[r2SCAN+U+rVV10] C4H6Mn2O6 [P2_1/c, monoclinic]: one-dimensional r.m.s. amplitude of vibration of manganese atoms at 298 K = 0.107 Å, one-dimensional r.m.s. amplitude of vibration of hydrogen atoms at 298 K = 0.234 Å, one-dimensional r.m.s. amplitude of vibration of carbon atoms at 298 K = 0.127 Å, one-dimensional r.m.s. amplitude of vibration of oxygen atoms at 298 K = 0.120 Å
[r2SCAN+rVV10] Cs2SnSe3 [C2/m, monoclinic]: mean atoms-in-molecules (AIM) basin volume for Cs = 40.7 Å³, mean atoms-in-molecules (AIM) basin volume for Sn = 21.6 Å³, mean atoms-in-molecules (AIM) basin volume for Se = 44.0 Å³
[r²SCAN] Ta4NbMn [P4/mmm, tetragonal] (remark: metallic, and in good metals electrons carry most of the heat): Pugh's ductility index (B/G) = 2.76, P-wave velocity VP = 4.65 km/s, shear sound velocity = 2.30 km/s, average elastic wave velocity vm = 2.58 km/s, θ_Debye = 300 K, minimum lattice thermal conductivity κ_min = 0.79 W/mK
[r2SCAN+rVV10] Au (100) [Fm-3m]/BAsO4 (100) [I-4]: shortest nearest-neighbour distance across the interface = 2.50 Å, interface dipole potential step ΔV = 0.118 eV
[HSE06] BaGa2O4 [C2, monoclinic]: calculated band-gap energy = 4.77 eV
[r²SCAN] Ca2ZnIn3 [Pmm2, orthorhombic]: spectral position of the reflectivity minimum = 420 nm, reflectance R(λ_dip) = 47 %
[r2SCAN+U] Mn2SiF8 [C2/m, monoclinic]: mean atoms-in-molecules (AIM) basin volume for Mn = 9.8 Å³, mean atoms-in-molecules (AIM) basin volume for Si = 2.3 Å³, mean atoms-in-molecules (AIM) basin volume for F = 12.4 Å³
[r²SCAN] La6CoNiSn2 [I4/mmm, tetragonal]: ε2^inter(0.5 eV) = 57, ε2^inter(0.75 eV) = 37, ε2^inter(1 eV) = 29, ε2^inter(1.25 eV) = 32, ε2^inter(1.5 eV) = 23, ε2^inter(2 eV) = 16